Simulation summary

LDA gives sodium oxide [Pn-3m] a volume of the unit cell of 119.2 Å³ and a number of atoms in the cell of 6.
optB88-vdW gives YTaIBr<sub>7</sub> [P1] a unit-cell volume of 331.2 Å³ and a number of formula units Z of 1.
r2SCAN predicts that V<sub>2</sub>Ru<sub>3</sub>Si [P-3m1] has a unit-cell volume (Z = 1) of 77.88 Å³.
r²SCAN+rVV10 predicts that MgK2SiTe4 [#121] has a unit-cell volume (16 atoms) of 515.8 Å³ and a volume per atom of 32.24 Å³.
r²SCAN+rVV10 gives W3SbSe5 [Cm] a unit cell volume of 763.9 Å³ and a number of formula units Z of 4.
r²SCAN+D4 gives InGaNAs [R3m] a cell volume V (hexagonal axes) of 452.7 Å³, a number of formula units Z of 6 and a volume per atom of 18.86 Å³.
PBE gives MgCd<sub>2</sub>Sn<sub>3</sub>O<sub>6</sub> [P3m1] a unit cell volume (Z = 1) of 212.3 Å³.
r2SCAN predicts that La3BiIn4O12 [Pm] has a conventional cell volume (Z = 1) of 281.0 Å³ and a volume per atom of 14.05 Å³.
PBE+D3(BJ) gives gamma-GaSe [R3m] a volume of the unit cell (hexagonal axes, Z = 6) of 294.4 Å³ and a volume per atom of 24.54 Å³.
PBEsol predicts that KLaZrTiO<sub>6</sub> [F-43m] has a cell volume (Z = 4) of 511.6 Å³.
SOGGA11 predicts that Fr2YInI6 [Fm-3m] has a unit cell volume (40 atoms) of 2610 Å³ and a volume per atom of 65.26 Å³.
LDA gives MgSnP<sub>2</sub> [I-42d] a unit cell volume of 386.3 Å³ and a number of atoms in the cell of 16.
LDA predicts that tin monophosphide [P-3m1] has a unit cell volume of 96.49 Å³ and a number of atoms in the cell of 4.
CHGNet 0.3.0 (machine-learned potential) predicts that GeSi [Fm-3m] has a unit cell volume of 140.0 Å³ and a number of atoms in the cell of 8.
r²SCAN+D3(BJ) predicts that Hf<sub>4</sub>S<sub>5</sub>Se<sub>3</sub> [Cm] has a volume of the unit cell (24 atoms) of 561.5 Å³.
r²SCAN+U gives K<sub>3</sub>CeAc<sub>2</sub>O<sub>6</sub> [C2/m] a volume of the unit cell of 466.3 Å³ and a number of formula units Z of 2.
PET-OMat-S (machine-learned potential) predicts that HT-TiPtGe has a unit cell volume of 190.2 Å³ and a number of formula units Z of 4.
r²SCAN+U gives Ni<sub>3</sub>Fe<sub>2</sub>Sb(PO<sub>4</sub>)<sub>6</sub> [R3] a unit cell volume (hexagonal axes) of 1287 Å³ and a number of atoms in the cell of 108.
r2SCAN predicts that ScGaO3 [R32] has a conventional cell volume (hexagonal axes, Z = 6) of 322.7 Å³.
SevenNet-0 (machine-learned potential) gives Ag<sub>2</sub>InBr<sub>5</sub> [Cmcm] (remark: doubtful: it relaxed to a cell whose proportions differ from the given one's by over 8%) a unit cell volume of 1104 Å³ and a number of formula units Z of 4.
EAM (force field) gives Pt<sub>2</sub>CuAl [I-4m2] a unit-cell volume (Z = 2) of 111.7 Å³.
PET-OMat-S (machine-learned potential) predicts that NaN3 [R-3m] has a unit cell volume (hexagonal axes) of 182.4 Å³ and a number of atoms in the cell of 12.
r2SCAN gives Na3Cr(PO4)2 [C2/m] a unit cell volume (28 atoms) of 311.1 Å³.
MACE-MPA-0 (machine-learned potential) predicts that In<sub>4</sub>P<sub>3</sub>As [R-3m] has a volume of the conventional unit cell (hexagonal axes) of 520.0 Å³ and a number of formula units Z of 3.
rev-vdW-DF2 predicts that MoVTe<sub>4</sub> [P-6m2] has a unit-cell volume of 151.1 Å³, a number of formula units Z of 1 and a volume per atom of 25.18 Å³.
LDA gives gamma-InSe [R3m] a volume of the conventional unit cell (hexagonal axes, Z = 6) of 338.5 Å³.
HSE06 predicts that Mg<sub>2</sub>Sc<sub>6</sub>N [Fm-3m] has a unit cell volume of 762.8 Å³ and a number of formula units Z of 4.
r2SCAN gives Li2ZrSnSe4 [P2/m] a unit-cell volume (8 atoms) of 179.6 Å³.
PET-OMAD-S (machine-learned potential) gives Hf<sub>5</sub>N<sub>4</sub> [I4/m] a unit cell volume (18 atoms) of 227.0 Å³.
r2SCAN gives Ga<sub>4</sub>NAs<sub>2</sub>Bi [R3m] a cell volume (hexagonal axes, 24 atoms) of 525.2 Å³.
r2SCAN gives GaAlTe<sub>3</sub> [Cc] a unit cell volume (20 atoms) of 645.4 Å³.
r2SCAN gives Mg8SbAs3N2 [Amm2] a cell volume V (28 atoms) of 487.1 Å³ and a volume per atom of 17.39 Å³.